Calculated properties

amorphous SiO2/largely crystalline HfO2 with an oxide layer of 75% Yb and 25% Be / r2SCAN with HSE06's opening (remark: a learned potential made the glass; 4f levels left out) / computed slab bandgap: 4.902 eV
a-SiO2/largely crystalline HfO2 with a layer of (Al,V)O_x, Al:V = 75:25 / r2SCAN with HSE06's opening (remark: a learned potential made the glass) / computed slab bandgap: 3.332 eV